1. C10H12Cl2CuN4O2 (P-1, no. 2): r2SCAN+D3(BJ) unit cell volume (Z = 1) 309.6 Å³
2. YSeF (P4/nmm): r2SCAN+D3(BJ)-ATM unit cell volume (6 atoms) 105.2 Å³
3. Fe4Mn3 (C2/m, no. 12): DFT (r2SCAN) (remark: doubtful) unit cell volume 185.3 Å³, number of atoms in the cell 14
4. Sb3As5 (R3m): DFT-PBE unit cell volume (hexagonal axes) 624.1 Å³, number of atoms in the cell 24
5. rocksalt CaS: DFT-PBE unit cell volume (Z = 4) 185.9 Å³, volume per atom 23.24 Å³
6. B2Be (Cmcm, no. 63): DFT-PBE unit cell volume 92.16 Å³, number of atoms in the cell 12, volume per atom 7.680 Å³
7. Al4CdSb4Se (R3m, no. 160): hybrid DFT (HSE06) unit cell volume (hexagonal axes, Z = 3) 877.6 Å³
8. CaS2 (I4/mcm): PET-OMat-S (machine-learned potential) unit cell volume (Z = 4) 254.8 Å³, volume per atom 21.24 Å³
9. ClLi2ORb (P4/mmm, no. 123): DFT-PBEsol unit cell volume 96.98 Å³, number of formula units Z 1
10. CHf2N3Ti6 (C2/m, no. 12): DFT (r2SCAN) unit cell volume 319.2 Å³, number of atoms in the cell 24, volume per atom 13.30 Å³
11. MoNi2TaTi2 (P4mm, no. 99): BLYP unit cell volume 92.04 Å³, number of atoms in the cell 6
12. InReS3 (P-1, no. 2): r2SCAN+rVV10 unit cell volume 1295 Å³, number of formula units Z 12